Formula	Symmetry	System	Method	Result
lanthanum gallium garnet	Ia-3d	-	DFT-r2SCAN	electronic permittivity 3.99; ionic permittivity 9.55; refractive index 2.00; birefringence 0.000; reflectance below the gap 0.111; electronic polarisability 30.2 Å³ per formula unit
CaGeF6	R-3	at 300 K	DFT-r2SCAN	frequency below which heat is carried in 100 nm grains (50%) 50 cm-1; frequency below which heat is carried in 100 nm grains (90%) 351 cm-1
ZrPtIn2	Cmcm	-	DFT-r2SCAN	field gradient Vzz (Zr) 6.89 ×10²¹ V/m²; field gradient's asymmetry (Zr) 0.55; quadrupole coupling size (Zr) 29.3 MHz; highest NQR line (Zr) 8.35 MHz; field gradient Vzz (In) 7.13 ×10²¹ V/m²; field gradient's asymmetry (In) 0.22
LaCu5Al7	Imm2	-	DFT-r2SCAN	shear modulus 78.2 GPa; Young's modulus 190 GPa; Poisson ratio 0.22; density 5.44 g/cm³; hydrostatic bulk modulus 112 GPa; universal anisotropy index 0.06
Sc4SeS3	Pm-3m	-	DFT-r2SCAN	wavelength (dip in reflectance) 420 nm; reflectance (dip in reflectance) 2 %
RhPd4In5	P4/mmm	-	DFT-r2SCAN	mean Bader charge (Rh) -0.70 e; mean Bader charge (Pd) -0.62 e; mean Bader charge (In) 0.63 e
fergusonite-type neodymium tantalate	-	at 300 K	DFT-r2SCAN	median free path (heat carriers) 17 nm; median speed (heat carriers) 2.7 km/s; median lifetime (heat carriers) 6.0 ps
Ca8Pt2Cu	Cm	-	DFT-r2SCAN	theoretical band gap with spin-orbit coupling 0.00 eV